DFT results

Zn4SSeTe2 [P-4m2]; Stillinger-Weber (force field); unit-cell volume 199.3 Å³; number of formula units Z 1